Formula & Space group & Theory & Real part of the dielectric function at 633 nm & Imaginary part of the dielectric function at 633 nm \\
\hline
tetragonal Ti5Mn4Ag & P4/mmm & r2SCAN & 7.7 & 23 \\